## Pt3B2 (R-3c)
r²SCAN results
r2SCAN-calculated hydrogen adsorption energy ΔE_H: -0.48 eV
r2SCAN-calculated sulfur adsorption energy ΔE_S: -1.311 eV
r2SCAN adsorption energy of H relative to that of S: 0.84 eV